Calculated properties

According to r2SCAN, tetragonal ZrCrB in P4/nmm has an energy above the convex hull of 136 meV/atom, a cohesive energy per atom of 5.52 eV per atom, a density of states at the Fermi level of 0.58 per eV per atom, a bare electronic specific heat coefficient γ of 4.08 mJ/(mol K²) and a D$_{calc}$ of 6.64 g/cc. According to r2SCAN, Ca5Si3 in I4/mcm has a phonon entropy S$_{ph}$(50 K) of 17.6 J/(mol K), a phonon entropy S$_{ph}$(100 K) of 75.2 J/(mol K), a phonon entropy S$_{ph}$(200 K) of 179.2 J/(mol K), a phonon entropy S$_{ph}$(298 K) of 251.2 J/(mol K), a phonon entropy S$_{ph}$(600 K) of 385.6 J/(mol K) and a phonon entropy S$_{ph}$(1000 K) of 486.4 J/(mol K). According to r2SCAN, orthorhombic Ti$_3$NbIr$_2$ in Cmmm has a cohesive energy per atom of 6.53 eV per atom, a density of states at the Fermi level of 0.46 per eV per atom, a bare electronic specific heat coefficient γ of 6.54 mJ/(mol K²), a D$_{calc}$ of 11.19 g/cc and a ΔE$_f$ with SOC of -0.736 eV per atom. At the r2SCAN level, cubic V$_6$PtSi in Pm$\bar{3}$ shows a wavenumber of the lowest-lying optical phonon at the Brillouin zone centre (negative if imaginary) of 153.4 cm^-1, a directionally averaged linear coefficient of thermal expansion (CTE) at room temperature of 7.175 ×10⁻⁶ K⁻¹, an average Grüneisen parameter at room temperature of 1.691, a heat capacity C$_p$ at room temperature of 183.36 J/(mol K) and an entropy at 298.15 K of 214.24 J/(mol K).